First-principles data

Crystal & Symmetry & System & Method & Remark & Result \\
\hline
Si2Se & Cmcm & (010) surface, ending in Se over Si & r2SCAN+rVV10 & - & surface relaxation Δz of the outer Se atoms (relative to the slab center, outward positive) 0.00 Å \\
RbNaMo₃O₁₀ & Pnma, orthorhombic & - & DFT (r2SCAN) & - & me* 2.30 m_e \\
Mn3Al9Ga & Cm & close pair & r2SCAN+rVV10 & - & electronic density of states near the Fermi level (within about 0.4 eV) 0.403 states/eV per atom; spin polarisation near the Fermi level -17.07 %; net spin magnetic moment per cell 10.89 μB; maximum site-projected spin moment 2.199 μB \\
SrCaCu₂O₄ & I4/mmm, tetragonal & - & DFT (r2SCAN) & - & slope of Eg versus pressure -0.4 meV/GPa; calculated change in band gap per unit volumetric strain 0.04 eV; calculated direct-gap volume deformation potential aV -0.81 eV; logarithmic volume derivative of the magnetic moment 0.21; hydrostatic bulk modulus 122 GPa \\
chalcopyrite zinc germanium phosphide & - & +3.38% shear strain between [100] and [001] & PET-MAD-S 1.6 (machine-learned potential) & - & strain energy Es 4.259 meV/atom; σ_shear 2.050 GPa \\
Ba₂SrTeO₆ & R-3, rhombohedral & strontium vacancy (V_Sr), in the growth that favours it most & r2SCAN with HSE06 band edges & - & defect formation energy with EF halfway between the VBM and CBM -0.23 eV \\
V₄W₃Cr₂ & C2/m, monoclinic & - & DFT (r2SCAN) & - & bare plasma frequency ωpl 5.65 eV; Fermi-surface rms average of vF 4.73 ×10⁵ m/s; ρλ 8.07 ×10⁻¹⁶ Ω m²; minimum plasma frequency 5.43 eV; ħω_p (max) 5.97 eV; product of bulk resistivity and mean free path (ρ0λ) along the optimal axis 7.45 ×10⁻¹⁶ Ω m² \\
Sr₂Cu(PO₄)₂ & C2/m, monoclinic & - & DFT (r2SCAN) & - & Pugh's ratio B/G 2.36; longitudinal sound velocity 5.47 km/s; shear wave velocity 2.85 km/s; average acoustic velocity 3.19 km/s; Debye characteristic temperature 392 K; minimum lattice thermal conductivity 1.1 W/(m·K) \\
Pm-3m LaCd(110) on Pnma LaAsTe(001) & - & - & r2SCAN+rVV10 & - & shortest film–substrate distance 2.92 Å; interface dipole potential -0.307 eV \\
BaNd₂CoO₅ & Immm, orthorhombic & - & r2SCAN+U & - & max. spin moment in a sphere (excl. 4f moments) 2.47 μB \\
P212121 BaSiO3(001) on P63/mmc K3P(10-11) & - & - & r2SCAN+rVV10 & - & W_sep 0.442 J/m^2; shortest film–substrate distance 2.56 Å; interface dipole potential 0.0791 eV \\
IrRh₂ & - & thin film exposing the (001) face, about 11 Å thick, with Cu for the outermost Ir & hybrid DFT (HSE06) & - & electron work function 4.88 eV \\
HfZr₂Al & P4/mmm, tetragonal & - & rVV10 & - & electronic density of states near the Fermi level (within about 0.2 eV) 0.785 states/eV per atom \\
Nb₁₄PtSn & Cmmm, orthorhombic & - & DFT (r2SCAN) & - & Nb–Nb nearest-neighbor distance 2.80 Å; nearest-neighbour Nb–Pt distance 2.83 Å; nearest-neighbour Nb–Sn distance 2.87 Å \\
Na₂HfSi₂O₇ & P-1, triclinic & - & DFT (r2SCAN) & without LO-TO splitting & top zone-centre optical mode 1100 1/cm \\
Ga₄AlN₄As & I-4m2, tetragonal & - & hybrid DFT (HSE06) & - & calculated E_gap 0.00 eV \\